DFT results

Compound; Symmetry; Theory; Magnetic moment per formula unit [μB]
Li2Mo3Se4; #1; DFT-r2SCAN; 0.00